First-principles data

Q: What does r2SCAN give for orthorhombic ordered Hf₁.₅Zr₀.₅Ni (Cmcm, #63)?
A: The density of states at the Fermi level is 0.72 per eV per atom.

Task: estimate the r2SCAN+U result for MgCoP2O7 (P-1).
Answer: mean-field transition temperature T_MF 7.5 K and θ_CW -4.3 K

Task: estimate the r2SCAN with HSE06 band edges result for Cd vacancy in Cu2CdGeTe2S2 (C2).
Answer: acceptor ionization energy (0/-1) 0.07 eV, (0/-1) defect level below the bottom of the conduction band 0.97 eV, (-1/-2) defect level above the top of the valence band 0.14 eV and (-1/-2) defect level below the bottom of the conduction band 0.90 eV

Q: What does HSE06 give for the (112̄0) facet of trigonal WTiSiC₃ (P3m1, #156) (9.5 Å thick film)?
A: The electron work function is 4.1 eV.

Q: What does SCAN give for AlB2-type MnB2 (P6/mmm)?
A: The formation enthalpy is -0.3 eV atom⁻¹.
When it is measured, the formation enthalpy is -94.2 kJ/mol (298 K).

Q: What does r2SCAN give for a neutral iridium vacancy (V_Ir) in rhombohedral Mg₃IrO₆ (R3̄, #148) (Wyckoff 3a, (x, y, z) = (0, 0, 0), Ir-rich chemical potentials)?
A: The change in net magnetisation is 1 Bohr magnetons.

Q: What does HSE06 give for orthorhombic UO₂Br (Cmcm, #63)?
A: The theoretical energy band gap is 3.0 eV.

Task: estimate the r2SCAN+rVV10 shifted to the HSE06 gap result for tetragonal ordered Hg₀.₅Zn₀.₅Te (I4̄2d, #122).
Answer: theoretical absorption onset relative to the band gap 0.06 eV, photon energy hν at the 10 per micron onset of direct absorption 2.31 eV, direct optical absorption coefficient α at λ = 589 nm 7.7 per μm and ideal PCE at 0.5 μm absorber thickness (direct transitions only) 30.0 %

Task: estimate the r2SCAN with spin–orbit coupling result for YCoAs2 (P4/nmm).
Answer: orbital magnetic moment of cobalt with spins along the a axis 0.020 Bohr magnetons

Task: estimate the r2SCAN result for monoclinic SrY₃Ir (P2₁/m, #11).
Answer: net spin moment with SOC 0.08 μB per formula unit

Q: What does r2SCAN+rVV10 give for tetragonal C₆H₄MoN₆O₈Zn₂ (I4̄2m, #121)?
A: The mean phonon frequency ⟨ω⟩ for Zn atoms is 182 1/cm, the mean phonon frequency ⟨ω⟩ for Mo atoms is 300 1/cm, the mean phonon frequency ⟨ω⟩ for C atoms is 876 1/cm, the mean phonon frequency ⟨ω⟩ for O atoms is 449 1/cm, the mean phonon frequency ⟨ω⟩ for N atoms is 808 1/cm and the mean phonon frequency ⟨ω⟩ for H atoms is 1649 1/cm.

Q: What does r2SCAN+rVV10 give for the Pt₃Sn(111)/lithium tantalate (101̄0) (lithium niobate structure) interface (remark: this method failed a lab check: a work of adhesion's change between two substrates)?
A: The work of separation (WoS) is 1.01 J/m2, the work of adhesion (capped at twice the metal surface energy) is 1.01 J/m2 and the wetting angle θ is 114 deg.

Task: estimate the TASK result for LaTa2Ge2 (I4/mmm) (-0.75% biaxial strain in the (100) plane).
Answer: density of states within about 0.2 eV of the Fermi energy 0.260 states/eV per atom

Task: estimate the r2SCAN result for CeYO2S (P3m1).
Answer: ΔE_hull 22 meV/atom, atomisation energy per atom 6.78 eV atom⁻¹ and density 5.49 g/cm^3

Task: estimate the r2SCAN result for orthorhombic Y₄CoNi₃ (Pmm2, #25).
Answer: density of states at the Fermi level 0.72 per eV per atom

Q: What does r2SCAN give for the (001) facet of monoclinic Pd₂AsSe (P2₁/c, #14) (5.7 Å thick film)?
A: The average nearest-neighbor distance is 2.457 Å, the separation of the film's two opposite outermost atomic planes is 5.853 Å and the smallest interatomic separation is 2.416 Å.

Q: What does r2SCAN give for the (100) surface of Y3Au2In (P4/mmm) (ending in half a plane of Au2In over 3 Y)?
A: The Δz of surface Au (positive away from the slab center) is -0.24 Å and the Δz of surface In (positive away from the slab center) is -0.22 Å.

Q: What does r2SCAN give for hexagonal NbCrGaC (P6̄m2, #187)?
A: The abs(C_Q) for Cr is 3.87 MHz, the highest NQR transition frequency for Cr is 1.93 MHz, the principal EFG component V_zz at the C site is 0.30 ×10²¹ V/m² and the η_Q(C) is 0.00.

Task: estimate the r2SCAN result for monoclinic SrPt(SO₄)₂ (C2/m, #12).
Answer: effective electron mass in the b direction 0.86 m_e

Q: What does r2SCAN+rVV10 give for a film of dihafnium silicide (101) [I4/mcm] on rhodium(100) [Fm3̄m]?
A: The work of interfacial separation is 5.51 J/m2, the shortest distance across the interface is 2.33 Å and the Φ(Hf₂Si) − Φ(Rh) is -1.62 eV.

Q: What does r2SCAN+rVV10 give for monoclinic RbAuBr₃ (C2/m, #12)?
A: The rigidity modulus is 6 GPa and the Young's modulus is 16 GPa.

Q: What does r2SCAN give for rhombohedral La₆RhIr₂Pd (R3, #146)?
A: The theoretical energy band gap is 0.0 eV.

Task: estimate the r2SCAN result for cubic Y₃MgN (Pm3̄m, #221).
Answer: electron–phonon coupling constant λ 0.32, proportion of the total e-ph coupling strength λ carried by the three lowest-lying branches 64 %, superconducting T_c 0.00 K, anisotropic superconducting transition temperature 0.00 K, γ (with electron-phonon mass enhancement) 9.1 mJ/(K² mol of formula units) and N_↑(E_F) + N_↓(E_F) 0.59 per eV per atom

Task: estimate the r2SCAN result for MnAgZn4 (P4/mmm).
Answer: ε′(633 nm) -9.3 and ε_2 at 633 nm 21